Simulation summary

Crystal & Space group & Method & Linear specific heat coefficient γ [mJ/(mol K²)] \\
\hline
tetragonal Sn₂Rh & I4/mcm, #140 & PBEsol+DMFT & 2.910 \\
monoclinic Nb₂NiS₆ & C2/m, #12 & PBEsol+DMFT & 4.707 \\